First-principles data

With PET-MAD-S 1.6+D3(BJ) (machine-learned potential), we obtain for triclinic ZnCd3Sn4As6Sb2 in P1 a conventional cell volume of 457.3 Å³ and a number of formula units Z of 1.